Computed values

BaLaPSe (R3m, #160) was studied in LAK, where its volume of the unit cell (hexagonal axes, Z = 3) equals 397.0 Å³.